According to HSE, the (0001) face of Ni$_3$Cu$_2$Al intermetallic (space group P$\bar{3}$m1) (film thickness 6.2 Å) (remark: doubtful) has a density of electronic states g(E) within roughly 0.2 eV on either side of the Fermi level of 0.349 states/eV per atom.

According to r2SCAN with HSE06 band edges, W on Nb's site in GaNbO4 (space group C2/m) (remark: further charges may be stable) has a zero-phonon line for hole capture in charge state 0 of 4.12 eV, a relaxation energy for hole capture in charge state 0 of 1.03 eV, a mean phonon energy ħω for hole capture at q = 0 of 85 meV, a lower limit of the Huang-Rhys parameter for hole capture at q = 0 of 12.1, a classical energy barrier for hole capture by multiphonon emission at charge 0 of 2.34 eV and a PL peak position for radiative hole capture by the 0 charge state of 3.10 eV.

According to r2SCAN+U+rVV10, sodium yttrium manganese bromide (NaYMnBr$_6$) (space group P$\bar{3}$1c) has an E$_{hull}$ of 6 meV/atom and a D$_{calc}$ of 3.99 g cm⁻³.

At the r²SCAN level, Y$_3$RhPt$_2$InSn$_2$ (space group Amm2) shows an electric field gradient V$_{zz}$ at Rh of 8.37 ×10²¹ V/m², an EFG asymmetry parameter η at the Rh site of 0.14, an electric field gradient V$_{zz}$ at In of -4.29 ×10²¹ V/m², an EFG asymmetry parameter η at the In site of 0.48, a size of the In NMR quadrupolar coupling C$_Q$ of 80.2 MHz and a frequency of the uppermost In NQR line of 13.1 MHz.

At the r2SCAN+rVV10 level, K$_2$AuSbCl$_6$ (space group P1) shows an E$_{hull}$ of 76 meV/atom, a cohesion energy of 3.02 eV/atom, a D$_{calc}$ of 3.40 g cm⁻³ and a SOC-corrected formation energy of -1.378 eV/atom.

At the r²SCAN level, tricopper arsenide (Cu$_3$As) (space group Pmmn) shows a volume-normalized absorption cross section of a small nanosphere in water (400–700 nm) of 13 μm²/μm³ and a volume-normalized absorption cross section of a small nanosphere in water (700–1350 nm) of 3.7 μm²/μm³.

At the r²SCAN level, lanthanum hafnium oxide (La$_2$HfO$_5$) (space group C2/c) shows a u$_{rms}$(O) along a at 298 K of 0.092 Å, a b-axis RMS displacement of O at 298 K of 0.087 Å and a u$_{rms}$ of O along c at 298 K of 0.086 Å.

According to PET-OMat-S (machine-learned potential), Sm3CoSn (space group Pm-3m) has a G$_{Hill}$ of 20.83 GPa, an E$_{VRH}$ of 54.66 GPa, a single-crystal elastic constant C11 of 74.56 GPa, a single-crystal elastic constant C12 of 35.48 GPa, a single-crystal elastic constant C44 of 21.74 GPa and a Hill-averaged Poisson ratio of 0.312.

According to r²SCAN, HfNi$_{14}$Ga intermetallic (space group P4/mmm) has a bare plasma frequency ω$_{pl}$ of 3.25 eV, a √⟨v_F²⟩ of 2.06 ×10⁵ m/s, a resistivity–mean free path product (ρλ) of 13.6 ×10⁻¹⁶ Ω m², a plasma frequency along the direction where it is lowest of 2.78 eV, a max. plasma freq. of 3.46 eV and a figure of merit ρλ along the optimal transport axis of 12.7 ×10⁻¹⁶ Ω m².

According to r2SCAN+rVV10, cubic thallium iodide has an E$_{hull}$ of 9 meV/atom, a cohesion energy of 2.62 eV/atom, a D$_{calc}$ of 7.50 g cm⁻³ and a SOC-corrected formation energy of -0.629 eV/atom. As measured, it has a cohesive energy of 98.9 kcal/mol (CsCl type) and a density of 7.45 g/cm³ (red cubic). As measured, TlI (Cmcm) has a formation enthalpy of -31.1 kcal/mol (298 K).

According to r²SCAN, cesium rubidium calcium fluoride (Cs$_3$RbCa$_2$F$_9$) (space group P$\bar{3}$m1) has a Cs 5p electron count per atom (filled states) of 5.9, a band center ε_5p − E$_F$ of occupied Cs states of -4.78 eV, a Rb 4p electron count per atom (filled states) of 5.9, a band center ε_4p − E$_F$ of occupied Rb states of -6.50 eV, a F 2p electron count per atom (filled states) of 5.7 and a band center ε_2p − E$_F$ of occupied F states of -0.72 eV.

According to r2SCAN+rVV10, Ta(O2)F5 (space group Imm2) has a density of states effective mass for electrons of 45 m0, a N$_C$ (300 K) of 7.6e+21 per cm³, a ΔE to next CB (same spin) of 0.01 eV and a VB1–VB2 splitting in the spin channel of the VBM of 0.00 eV.

According to r2SCAN+rVV10, bismuth gallium selenide (Bi$_3$GaSe$_6$) (space group Cmc2$_1$) has a Bi 6s electron count per atom (filled states) of 2.0, an occupied Bi 6s band centre relative to the VBM of -10.13 eV, a Bi 6p electron count per atom (filled states) of 2.3, a Ga 4s electron count per atom (filled states) of 1.0, an occupied Ga 4s band centre relative to the VBM of -7.25 eV and a Ga 4p electron count per atom (filled states) of 1.8.

According to r²SCAN, Zr$_4$C$_2$SbSe (space group P$\bar{6}$m2) has a temperature coefficient of resistivity at 300 K of 0.38 % per K, a ρ(77 K) of 5.4 uOhm cm, a ρ$_{wire}$ (8 nm, 300 K, best of three axes) of 42 uOhm cm, a 300 K current-weighted mean free path of conduction electrons of 6.5 nm, a Drude relaxation time at 300 K of 9.6 fs and an electron thermal conductivity k$_e$ at 300 K (WF law) of 20 W/(m K).

At the r²SCAN level, Zr2Ir3Al9 (space group Cmcm) shows a real part of the dielectric constant at a wavelength of 633 nm of 12 and an imaginary permittivity ε″ at 633 nm of 28.

At the r2SCAN+rVV10 level, C$_{16}$H$_{28}$CuN$_2$O$_{10}$S$_4$ (space group P$\bar{1}$) shows a N 2p electron count per atom (filled states) of 3.3, an occupied N 2p band centre relative to the VBM of -8.50 eV, a H 1s electron count per atom (filled states) of 0.6, an occupied H 1s band centre relative to the VBM of -7.00 eV, a Cu 3d electron count per atom (filled states) of 9.5 and an occupied Cu 3d band centre relative to the VBM of -3.08 eV.

At the r²SCAN level, cesium rubidium mercury hydride (Cs$_2$RbHgH$_5$) (space group I4/mcm) shows an electric field gradient V$_{zz}$ at Cs of -4.90 ×10²¹ V/m², an EFG asymmetry parameter η at the Cs site of 0.73, a size of the Cs NMR quadrupolar coupling C$_Q$ of 0.406 MHz, a frequency of the uppermost Cs NQR line of 0.082 MHz, an electric field gradient V$_{zz}$ at Rb of -1.96 ×10²¹ V/m² and an EFG asymmetry parameter η at the Rb site of 0.00.

At the r²SCAN level, GdGa2 (space group P6/mmm) shows a worst-axis ρ$_{0λ}$ of 20.5 ×10⁻¹⁶ Ω m².

According to r²SCAN, MnAu$_4$Zn intermetallic (space group C2/m) has a D$_{calc}$ of 15.2 g cm⁻³.

According to r2SCAN+rVV10, the B$_{i}$ defect in silver beryllium tin telluride (Ag$_2$BeSnTe$_4$) (space group I$\bar{4}$2m) (remark: with the framework broken) has a B–host binding energy for a single guest atom of -2.43 eV.

At the r²SCAN level, Pb₂RuF₈ (space group C2/m) shows a theoretical band gap of 0.86 eV.

According to r²SCAN, LaCu2Si (space group P63/mmc) has a La 5d electron count per atom (filled states) of 2.3, a band center ε_5d − E$_F$ of occupied La states of -2.15 eV, a La 4f electron count per atom (filled states) of 0.2, a band center ε_4f − E$_F$ of occupied La states of -2.02 eV, a Cu 3d electron count per atom (filled states) of 9.7 and a band center ε_3d − E$_F$ of occupied Cu states of -3.62 eV.

At the r2SCAN+U level, rubidium nickel chloride (RbNiCl$_3$) (space group P6$_3$/mmc) shows an average frequency weighted by the Rb partial VDOS of 55 cm-1, an average frequency weighted by the Ni partial VDOS of 170 cm-1 and an average frequency weighted by the Cl partial VDOS of 166 cm-1.

According to r2SCAN with HSE06 band edges, the Sb$_{Ge}$ defect in olivine-type Mg$_2$GeSe$_4$ has a (+/0) thermodynamic transition level above the valence band edge of 1.46 eV, a (+/0) thermodynamic transition level below the conduction band edge of 0.97 eV, a (0/−) thermodynamic transition level above the valence band edge of 1.78 eV and a (0/−) thermodynamic transition level below the conduction band edge of 0.64 eV.